Q: What does r2SCAN meta-GGA give for sodium orthostannate [P-1]?
A: The bulk modulus K is 54 GPa.